DFT results

According to r2SCAN-L, Co₂PdY₄ [#12] has an electronic DOS in a window of about ±0.4 eV centered on the Fermi energy of 0.608 states/eV per atom.

According to r2SCAN, MnNi₂Pt₂ [#12] has an electronic DOS in a window of about ±0.4 eV centered on the Fermi energy of 0.899 states/eV per atom, a spin polarization ratio near the Fermi energy of -39.48 %, a maximum zone-centre vibrational frequency of the computational cell of 345.6 cm-1 and a highest spin moment of any atom of 3.689 Bohr magnetons.

According to HSE06, Sr_Ba in BaGeSiZn₂ [#107] (1 out of 5) has an electronic DOS in a window of about ±0.4 eV centered on the Fermi energy of 0.143 states/eV per atom.

According to PBEsol, Cu₄IrTa [#216] has an electronic DOS in a window of about ±0.4 eV centered on the Fermi energy of 0.358 states/eV per atom.

At the PBEsol level, TaTi [P-3m1] (4 + 4 superlattice) shows an electronic DOS in a window of about ±0.4 eV centered on the Fermi energy of 1.349 states/eV per atom.

At the WC level, PdAgAuSe [Amm2] (1 + 1 superlattice) shows an electronic DOS in a window of about ±0.4 eV centered on the Fermi energy of 0.311 states/eV per atom.

According to PBEsol, AgNiO₄Pt [#74] has an electronic DOS in a window of about ±0.4 eV centered on the Fermi energy of 0.236 states/eV per atom, a spin polarization ratio near the Fermi energy of 61.68 % and a highest spin moment of any atom of 0.757 Bohr magnetons.

According to BEEF-vdW, Ge_Si (next to 3 Hf and 6 Pt) in Hf₃Pt₄Si₄ [#12] (1 out of 12) has an electronic DOS in a window of about ±0.4 eV centered on the Fermi energy of 0.327 states/eV per atom.

According to r2SCAN+rVV10, Al substituting for Cr in Cr2MoVN4 [P-6m2] (12.5% Al) (remark: doubtful: the cells may be in different spin or electronic states, so their differences needn't come from the stated change) has an electronic DOS in a window of about ±0.4 eV centered on the Fermi energy of 0.408 states/eV per atom and a total spin moment ms of the cell of 18.9 Bohr magnetons.

At the HSE06 level, Sr_La in LaPdSi [#198] (1 out of 8) shows an electronic DOS in a window of about ±0.4 eV centered on the Fermi energy of 0.415 states/eV per atom.

According to HSE06, Pt₂Te₃ [#166] has an electronic DOS in a window of about ±0.4 eV centered on the Fermi energy of 0.228 states/eV per atom.

According to rSCAN, Ru₄Si₆Y [#121] (uniaxial strain ε = -3% along [110]) has an electronic DOS in a window of about ±0.4 eV centered on the Fermi energy of 0.340 states/eV per atom.

At the TPSS level, CCr₂N [#59] shows an electronic DOS in a window of about ±0.4 eV centered on the Fermi energy of 0.521 states/eV per atom.

According to LDA (VWN), GeNb₃Si₂Ti₃ [#189] has an electronic DOS in a window of about ±0.4 eV centered on the Fermi energy of 0.785 states/eV per atom.

According to HSE06, Si_Sn in IrSn [#164] (1 out of 18) has an electronic DOS in a window of about ±0.4 eV centered on the Fermi energy of 0.294 states/eV per atom.

According to WC, BaFePtO6 [P-31c] (no spin) has an electronic DOS in a window of about ±0.4 eV centered on the Fermi energy of 0.773 states/eV per atom.